r2SCAN meta-GGA predicts that CuAg2PS4 (space group I-4, tetragonal) has a hole effective mass in the ab plane of 1.0 m_e and a c-axis hole effective mass of 1.6 m_e.

r2SCAN and r2SCAN+rVV10 predicts that CuC3N3H4Br (space group P-1) has a highest polar longitudinal optical phonon frequency of 3260 1/cm.

r2SCAN+rVV10 shifted to the HSE06 gap gives RhInF6 (space group C2/m, monoclinic) a refractive index n (λ → ∞) of 1.66, an electronic dielectric constant of 2.74, a real part of the complex refractive index at 589 nm of 1.68, a birefringence in the long-wavelength limit of 0.124, a Δn at 589 nm of 0.136 and a Vd of 38.

r2SCAN+U gives CoPuO4 (space group Cmmm) an electric field gradient Vzz at Co of 8.96 ×10²¹ V/m², an EFG asymmetry (Co) of 0.52, a Co NQCC (absolute value) of 91.0 MHz and a highest pure quadrupole resonance frequency of cobalt of 19.0 MHz.

HSE06+D3 predicts that TiW2S5Te (space group Cm, monoclinic) (biaxially strained by +0.5% in the (001) plane) has a distance from Te to its farthest first-shell neighbor of 2.784 Å and an out-of-plane strain normal to (001) of -0.418 %.

r2SCAN meta-GGA gives Hf2TiNiRh2Al3 (space group Amm2) a Hf 5d electron count per atom (filled states) of 3.0, an occupied Hf 5d band center relative to the Fermi level of -2.66 eV, a Ti 3d electron count per atom (filled states) of 2.8, an occupied Ti 3d band center relative to the Fermi level of -1.97 eV, a Ni 3d electron count per atom (filled states) of 8.9 and an occupied Ni 3d band center relative to the Fermi level of -2.28 eV.

r2SCAN+U shifted to the HSE06 gap predicts that CsMnF4·2H2O (space group C2/c, monoclinic) has a direct optical absorption onset E_onset at 1 μm⁻¹ of 4.17 eV, a computed onset energy in excess of the band gap Eg of 0.06 eV, a direct optical absorption onset E_onset at 10 μm⁻¹ of 6.77 eV, an optical absorption coefficient for vertical transitions at a wavelength of 589 nm of 0.00 per μm and an ideal solar cell efficiency for a 0.5 μm thick absorber with direct absorption only of 0.0 %.

SevenNet-0+D3(BJ) (machine-learned potential) gives Si2H2Cl4 (space group P21/c) (remark: without LO-TO splitting) an ω_max(Γ) of 2083 1/cm.

r2SCAN meta-GGA predicts that Ni5Fe (space group C2/m, monoclinic) has a maximum ρλ over the transport axes of 9.59 ×10⁻¹⁶ Ω m² and a current spin polarization of 54 %.

HSE06+SOC predicts that the junction between In0.875Al0.125As0.9375P0.0625 and indium phosphide on InP(110) has a conduction-band offset (InP minus In0.875Al0.125As0.9375P0.0625) of 0.197 eV, a valence-band offset (In0.875Al0.125As0.9375P0.0625 minus InP) of 0.510 eV, a computed band gap Eg of In0.875Al0.125As0.9375P0.0625 of 0.678 eV and a computed band gap Eg of InP of 1.384 eV.

r2SCAN meta-GGA predicts that Ru3FeZr4 (space group P4/mmm, tetragonal) has an electric field gradient Vzz at Fe of 0.35 ×10²¹ V/m² and an EFG asymmetry (Fe) of 0.00.

r2SCAN meta-GGA predicts that Ru7Ta (space group P-6m2, hexagonal) has a Drude plasma frequency in the a direction of 5.3 eV and an ωp (E ∥ c) of 6.9 eV.

r2SCAN+rVV10 with HSE06 band edges predicts that F-43m BP(110) on P63mc MgTe(10-10) has a valence-band offset (BP minus MgTe) of 0.20 eV and a conduction-band offset (BP minus MgTe) of -0.96 eV.

GW (G0W0 from HSE06) predicts that Cs4TeS5 (space group P21/m) (start: HSE06) has a computed energy gap of 3.69 eV.

r2SCAN+rVV10 gives C12H24MgO2 (space group P-1, triclinic) a H 1s electron count per atom (filled states) of 0.7, a normalized first moment of the occupied H 1s projected density of states about the VBM of -6.40 eV, a C 2p electron count per atom (filled states) of 3.0, a normalized first moment of the occupied C 2p projected density of states about the VBM of -5.92 eV, an O 2p electron count per atom (filled states) of 4.4 and a normalized first moment of the occupied O 2p projected density of states about the VBM of -6.16 eV.

r2SCAN+rVV10 gives Fm-3m Al(111) on Pmn21 Ag3PS4(010) (remark: this method failed a lab check: work of separation) an ideal work of separation (W_sep) of 0.805 J m⁻².